First-principles data

formula & symmetry & functional & remark & result \\
\hline
tetragonal FeSb$_2$O$_6$ & P4$_2$/mnm & HSE06 & - & cell volume V 204.7 Å³; number of formula units Z 2 \\
triclinic C$_{17}$H$_{11}$Cl$_2$N$_3$O & P-1 & r2SCAN+rVV10 & - & cell volume V 745.3 Å³; number of atoms in the cell 68; volume per atom 10.96 Å³ \\
rhombohedral ZnRhF$_6$ & R-3 & HSE06 & - & cell volume V (hexagonal axes, Z = 3) 311.8 Å³; volume per atom 12.99 Å³ \\
VWO5 & Cm & r2SCAN & - & cell volume V 180.5 Å³; number of formula units Z 2; volume per atom 12.90 Å³ \\
monoclinic In$_2$ZnSiO$_4$ & C2/m & PBEsol & - & cell volume V (16 atoms) 193.2 Å³ \\
orthorhombic Ca$_2$AsN$_3$ & Cmc2$_1$ & r2SCAN & - & cell volume V 361.4 Å³; number of formula units Z 4; volume per atom 15.06 Å³ \\
Cd6SSeTe4 & P3m1, no. 156 & PET-MAD-S 1.6 (machine-learned potential) & - & cell volume V (Z = 1) 388.1 Å³ \\
rock-salt HfN & Fm-3m & PW91 & - & cell volume V (Z = 4) 94.35 Å³ \\
TiGa2Sn2 & C2/m & r2SCAN & - & cell volume V (Z = 16) 1663 Å³ \\
monoclinic Cu$_4$CoSn$_2$S$_7$ & C2 & HSE06 & not the ground state & cell volume V (Z = 2) 563.9 Å³ \\
cubic antiperovskite Mg$_3$SbN & - & r2SCAN+rVV10 & - & cell volume V (5 atoms) 81.40 Å³ \\
monoclinic Li$_2$AuF$_5$ & P2$_1$/c & r2SCAN & - & cell volume V 184.8 Å³; number of atoms in the cell 16 \\